amorphous-SiO$_2$/mostly crystalline HfO$_2$ interface with a layer of vanadium oxide | r2SCAN meta-GGA (remark: a learned potential made the glass) | increase in stack thickness: 3.672 Å